DFT results

| formula | symmetry | functional | remark | result |
|---|---|---|---|---|
| Ba1 Ca1 Nb4 O8 | P2/c, no. 13 | DFT (r2SCAN) | - | conventional cell volume (28 atoms) 376.6 Å³ |
| Al1 Co1 | P6̄m2, no. 187 | revPBE | - | unit-cell volume (Z = 1) 25.15 Å³ |
| fluorite-type CoSi₂ | - | RPBE | - | unit cell volume (Z = 4) 157.4 Å³ |
| Cd2 Ga3 In1 O8 | R3̄m, no. 166 | DFT (PBEsol) | - | unit-cell volume (hexagonal axes) 506.6 Å³; number of atoms in the cell 42 |
| C2 N2 S1 | Cmce, no. 64 | r2SCAN+D3(BJ) | - | unit cell volume (Z = 8) 764.3 Å³ |
| Cu1 Y1 | Cmcm, no. 63 | DFT (r2SCAN) | - | unit-cell volume 172.3 Å³; number of atoms in the cell 8 |
| Ag1 Au3 Hg4 S4 | P1̄, no. 2 | hybrid DFT (HSE06) | - | volume of the unit cell (12 atoms) 313.6 Å³; volume per atom 26.13 Å³ |
| As1 P1 Sb2 Sc4 | P2/m, no. 10 | DFT (r2SCAN) | - | conventional cell volume 178.9 Å³; number of formula units Z 1 |
| Si1 Ta2 | Pnma, no. 62 | r2SCAN+SOC | - | cell volume 194.6 Å³; number of atoms in the cell 12; volume per atom 16.22 Å³ |
| Co1 Fe1 Sb2 Ti2 | R3m, no. 160 | DFT (r2SCAN) | doubtful | unit cell volume (hexagonal axes) 311.1 Å³; number of formula units Z 3; volume per atom 17.28 Å³ |
| Li2CdFeF6 | P1 | r2SCAN+U | - | conventional cell volume (Z = 1) 112.6 Å³ |
| O5 Rb2 Si2 | C2/c, no. 15 | r2SCAN+rVV10 | - | volume of the unit cell (72 atoms) 1222 Å³; volume per atom 16.97 Å³ |